First-principles data

## LaIr2 [#227]
CHGNet 0.3.0 (machine-learned potential) results
volume of the unit cell (24 atoms): 467.9 Å³
volume per atom: 19.50 Å³

## La4PdS7 [#12]
DFT (r2SCAN) results
volume of the unit cell: 598.1 Å³
number of formula units Z: 2

## Ti3MoCo2Si2Ge [Ima2]
DFT (r2SCAN) results
volume of the unit cell (Z = 4): 493.2 Å³
volume per atom: 13.70 Å³

## Y5CTe5 [C2/m]
r2SCAN+rVV10 results
volume of the unit cell (Z = 2): 631.0 Å³

## OsOF3 [I4/m]
r2SCAN+rVV10 results
volume of the unit cell: 503.6 Å³
number of formula units Z: 8
volume per atom: 12.59 Å³

## Hg3As2Cl2 [#2]
HSE06+D3 results
volume of the unit cell: 207.6 Å³
number of atoms in the cell: 7

## molybdenum [#194]
DFT (PBE) results
volume of the unit cell: 32.26 Å³
number of atoms in the cell: 2

## Cd4TaNbO9 [P3c1]
PET-OMat-S (machine-learned potential) results
volume of the unit cell: 407.9 Å³
number of formula units Z: 2
volume per atom: 13.60 Å³

## InAsO4 [I41/a]
SevenNet-l3i5 (machine-learned potential) results
volume of the unit cell: 273.2 Å³
number of formula units Z: 4

## Sr2TiIrO6 [#12]
MACE-MPA-0 (machine-learned potential) results
volume of the unit cell (20 atoms): 250.4 Å³
volume per atom: 12.52 Å³

## CsK2Au3 [P4/mmm]
DFT (r2SCAN) results
volume of the unit cell: 197.5 Å³
number of atoms in the cell: 6
volume per atom: 32.92 Å³

## TaWCN [#25]
rev-vdW-DF2 results
volume of the unit cell: 42.46 Å³
number of formula units Z: 1
volume per atom: 10.62 Å³

## Ba2YGaTe5 [#36]
HSE06+D3 results
volume of the unit cell: 1202 Å³
number of atoms in the cell: 36

## MgSn2 [#155]
vdW-DF-cx results
volume of the unit cell (hexagonal axes, 18 atoms): 447.6 Å³

## SiMoN2 [#166]
PET-OMAD-S (machine-learned potential) results
volume of the unit cell (hexagonal axes): 105.4 Å³
number of atoms in the cell: 12
volume per atom: 8.779 Å³

## Ir3Co [#166]
DFT (r2SCAN) results
volume of the unit cell (hexagonal axes): 162.1 Å³
number of formula units Z: 3

## HgMg3Te4 [#8]
DFT (r2SCAN) results
volume of the unit cell: 546.7 Å³
number of formula units Z: 2

## TiFeNiZn [#216]
mBEEF results
volume of the unit cell (16 atoms): 191.3 Å³

## K2NaTe2I [#194]
r2SCAN+rVV10 results
volume of the unit cell (Z = 2): 471.5 Å³
volume per atom: 39.29 Å³

## VAlF5 [#71]
CHGNet 0.3.0 (machine-learned potential) results
volume of the unit cell: 176.0 Å³
number of atoms in the cell: 14

## LiSnF3 [R3m]
PET-MAD-S 1.6 (machine-learned potential) results
volume of the unit cell (hexagonal axes): 199.5 Å³
number of formula units Z: 3

## Na2CuFeO4 [#11]
r2SCAN+U results
volume of the unit cell (Z = 2): 165.1 Å³
volume per atom: 10.32 Å³

## Au3Zn2Al [#65]
r2SCAN+SOC results
volume of the unit cell (Z = 2): 187.6 Å³

## LiV4O5 [#71]
DFT (r2SCAN) results
volume of the unit cell: 187.0 Å³
number of formula units Z: 2